Calculated properties

Compound; Space group; Theory; Refractive index at long wavelengths; Electronic permittivity; Refractive index at 589 nm; Birefringence at long wavelengths; Birefringence at 589 nm; Abbe number
Cs2RbAcCl6; C2/m; r²SCAN+rVV10 shifted to the HSE06 gap; 1.60; 2.55; 1.62; 0.011; 0.011; 46